When KLiCdO₂ (space group P3m1, trigonal) is calculated with MS-PBEl, the formation energy per atom is -1.25 eV/atom.
We ran r²SCAN on Sn₄GeSe₅ (space group R3̄m, rhombohedral) and found that its formation energy per atom is -0.35 eV/atom.
We ran optB86b-vdW on Nd2SbTe5 (space group Amm2) and found that its formation energy per atom is -0.96 eV/atom.
When Sc₂Fe₅AlB₂ (space group P4/mbm, tetragonal) is calculated with r²SCAN, the formation energy per atom is -0.24 eV/atom.